According to PBEsol, Na2LiRhCl6 in R3 (-0.8% uniaxial strain along [0001]) has a strain-induced change in total energy of 0.091 meV per atom and an axial stress under uniaxial loading (tensile positive) of -0.150 GPa.

At the r²SCAN level, electron self-trapping in columbite-type tin dioxide (remark: no self-trapped carrier was found) shows a trapping energy E_trap of 0.00 eV.

At the HSE06 level, orthorhombic calcium orthostannate in Pbam (-1.5% biaxial strain in the (001) plane) shows a calculated minimum direct band gap of 4.655 eV, a strain-induced change in total energy of 5.014 meV per atom and an average in-plane stress (σ_xx + σ_yy)/2 (tensile > 0) of -4.180 GPa. In the lab, unstrained Ca2SnO4 (Pbam) shows a band gap of 5.05 eV.

According to HSE06+BSE, trigonal Zn₃SiSe₂F₆ in P3̄m1 has a BSE refractive index at 589 nm of 2.091.

At the r²SCAN level, cubic IrFe₄Zr in F4̄3m shows an ε″ (interband, 0.5 eV) of 52, an ε″ (interband, 0.75 eV) of 54, an ε″ (interband, 1 eV) of 50, an ε″ (interband, 1.25 eV) of 34, an ε″ (interband, 1.5 eV) of 39 and an ε″ (interband, 2 eV) of 26.

According to r²SCAN, monoclinic Tc₂CuTlO₈ in C2/m has a pressure coefficient of the band gap dE_g/dP of -53.8 meV/GPa, a calculated change in band gap per unit volumetric strain of 0.99 eV, a calculated hydrostatic deformation potential of the lowest direct gap (dE/d ln V) of 0.99 eV and a B of 18.5 GPa.

At the r2SCAN+rVV10 level, monoclinic Y₂LaCaTe₄ in P2/m shows a number of 5p electrons per tellurium atom in filled states of 4.7 and a Te 5p-band center vs. E_F (occupied states) of -4.35 eV.

At the r2SCAN+rVV10 shifted to the HSE06 gap level, hexagonal Mn₂Ba₂Sb₂O in P6₃/mmc shows a calculated excess of the optical onset over the energy gap of 0.31 eV, a threshold energy for direct absorption of 10 per micrometer of 1.88 eV, a direct-transition absorption coefficient α(589 nm) of 18 per μm and an ideal solar cell efficiency for a 0.5 μm thick absorber with direct absorption only of 22.8 %.

At the r²SCAN level, GeMoO4 in Cmmm shows a modulus of rigidity (G) of 115 GPa and an elastic modulus of 301 GPa.

According to r2SCAN and HSE06, hexagonal MnLa₄OSe₆ in P6₃mc has a highest longitudinal piezoelectric constant e of 0.58 C/m2, a maximum longitudinal piezoelectric strain constant of 7.8 pC/N, a max. shear d coefficient of 17.4 pC/N, a hydrostatic piezoelectric strain coefficient (magnitude) of 3.4 pC/N, a maximum longitudinal g coefficient of 37.5 mV m/N and a highest thickness coupling coefficient k_t² of 1.5 %.

According to rVV10, triclinic C₄H₈N₃O₄As in P1 has a V/N of 9.8 A^3/atom.

At the HSE06 level, a random substitutional alloy of MgₓCa₁₋ₓCN₂ (x = 0.5) in R3̄m shows a calculated VBM–CBM gap of 5.01 eV.

According to r2SCAN+rVV10, rhombohedral TlBiTe₂ (011̄2) covered by hexagonal Zr (101̄1) has a shortest nearest-neighbor distance across the interface of 2.85 Å and an interface dipole potential step ΔV of -1.07 eV.

At the r²SCAN level, monoclinic SnZrSr₂O₆ in P2₁/c shows a r2SCAN-calculated gap in the absence of spin-orbit effects of 4.86 eV.

According to r2SCAN+rVV10 shifted to the HSE06 gap, monoclinic ThK₂S₃ in C2/m has a threshold energy for direct absorption of 1 per micrometer of 4.14 eV, a calculated excess of the optical onset over the energy gap of 0.17 eV, a threshold energy for direct absorption of 10 per micrometer of 4.28 eV, a direct-transition absorption coefficient α(589 nm) of 0.00 per μm and an ideal solar cell efficiency for a 0.5 μm thick absorber with direct absorption only of 0.0 %.

According to r2SCAN+rVV10, cubic uranium monobismuthide in Pm3̄m has a D(E_F) with spin-orbit interaction of 0.45 per eV per atom.

According to PET-MAD-S 1.6 (machine-learned potential), tetragonal ordered Cs₀.₅Rb₀.₅HI₂ in I422 has a lowest zone-center optical phonon frequency (negative if imaginary) of 24.11 1/cm.

According to r2SCAN+U, tetragonal VInMgO₄ in P4₁ has a bulk modulus B of 160 GPa.

According to HSE06+BSE, SrO2 in Pnma (+1% biaxial strain in the (010) plane) has a binding energy of the first direct exciton of 2.754 eV.

According to r²SCAN, tetragonal In₂Sr₂Ba₂N in I4₁/amd has a Sr NQCC (absolute value) of 125 MHz, a highest nuclear quadrupole resonance frequency of strontium of 20.8 MHz, a zz component of the In electric-field-gradient tensor in its principal axis system of -7.46 ×10²¹ V/m², an EFG asymmetry parameter η at the In site of 0.35, an In NQCC (absolute value) of 139 MHz and a highest nuclear quadrupole resonance frequency of indium of 23.0 MHz.

At the r²SCAN level, orthorhombic ReMg₃N₄ in Pmn2₁ shows an energy above hull (E_hull) of 16 meV per atom, a cohesion energy of 4.75 eV per atom, a density of 5.09 g cm⁻³ and a DFT+SOC formation energy of -0.762 eV per atom.

According to r²SCAN, monoclinic Th₂FeS₅ in C2/c has a Pugh's ratio B/G of 2.48, a compressional wave velocity of 4.57 km s⁻¹, a shear sound velocity of 2.34 km s⁻¹, a Debye sound velocity v_D of 2.62 km s⁻¹, a Θ_D of 280 K and a κ_L,min of 0.66 W/mK.

According to r²SCAN, tetragonal Ga₄Ag₃MgBa₂ in P4̄m2 has an ε″ (interband, 0.5 eV) of 71, an ε″ (interband, 0.75 eV) of 37, an ε″ (interband, 1 eV) of 33, an ε″ (interband, 1.25 eV) of 27, an ε″ (interband, 1.5 eV) of 22 and an ε″ (interband, 2 eV) of 12.

According to r²SCAN, a random alloy of Cu2Hg0.75Mn0.25GeS4 in Pmn21 has an E_f of -0.43 eV per atom.